Ca2MgCl6 (C2/m, No. 12) by HSE06 → theoretical min. direct gap 6.53 eV, theoretical band-gap energy (incl. SOC) 6.52 eV
CdZnTe2 (I-42d), Te vacancy by HSE06 → transition level ε(2+/0) measured from the VBM 0.86 eV, transition level ε(2+/0) measured down from the CBM 1.02 eV, transition level ε(0/2−) measured from the VBM 1.77 eV, transition level ε(0/2−) measured down from the CBM 0.11 eV